Computed values

r2SCAN+rVV10 run on Zn2AuRhBa4 (space group P-6m2) finished: mean Bader basin volume (Ba) = 47.3 Å³, mean Bader basin volume (Rh) = 32.0 Å³, mean Bader basin volume (Au) = 33.5 Å³, mean Bader basin volume (Zn) = 22.7 Å³
r²SCAN run on CuRh3Ca2 (space group R-3m) finished: mean Bader basin volume (Ca) = 12.8 Å³, mean Bader basin volume (Rh) = 21.0 Å³, mean Bader basin volume (Cu) = 15.3 Å³
r²SCAN run on Au8Rh (space group I4/mmm) finished: mean Bader basin volume (Rh) = 15.4 Å³, mean Bader basin volume (Au) = 17.3 Å³
r²SCAN run on In3MgBa6 (space group P21/m) finished: mean Bader basin volume (Ba) = 35.3 Å³, mean Bader basin volume (Mg) = 52.9 Å³, mean Bader basin volume (In) = 52.4 Å³
r²SCAN run on Pd3RhBa6 (space group P21/c) finished: mean Bader basin volume (Ba) = 33.6 Å³, mean Bader basin volume (Rh) = 38.6 Å³, mean Bader basin volume (Pd) = 43.0 Å³
r²SCAN run on CeNiIn (space group P-62m) finished: mean Bader basin volume (Ce) = 21.5 Å³, mean Bader basin volume (Ni) = 19.0 Å³, mean Bader basin volume (In) = 23.0 Å³
r²SCAN run on Rh5Ta2Hf (space group Pbam) finished: mean Bader basin volume (Hf) = 12.1 Å³, mean Bader basin volume (Ta) = 13.3 Å³, mean Bader basin volume (Rh) = 17.2 Å³
r2SCAN+rVV10 run on BaSbI (space group Cmcm) finished: mean Bader basin volume (Ba) = 28.6 Å³, mean Bader basin volume (Sb) = 37.4 Å³, mean Bader basin volume (I) = 52.7 Å³
r2SCAN+rVV10 run on AlP3N3Cl9 (space group Pmn21) finished: mean Bader basin volume (Al) = 4.4 Å³, mean Bader basin volume (P) = 4.5 Å³, mean Bader basin volume (N) = 18.1 Å³, mean Bader basin volume (Cl) = 32.6 Å³
r²SCAN run on Rb2CmO3 (space group C2/m) finished: mean Bader basin volume (Rb) = 24.2 Å³, mean Bader basin volume (Cm) = 16.8 Å³, mean Bader basin volume (O) = 16.1 Å³
r2SCAN+U run on TiNpRbO5 (space group C2/c) finished: mean Bader basin volume (Rb) = 24.9 Å³, mean Bader basin volume (Np) = 15.4 Å³, mean Bader basin volume (Ti) = 8.6 Å³, mean Bader basin volume (O) = 17.3 Å³
r²SCAN run on SnAu4Sr (space group C2/m) finished: mean Bader basin volume (Sr) = 19.5 Å³, mean Bader basin volume (Au) = 24.0 Å³, mean Bader basin volume (Sn) = 22.6 Å³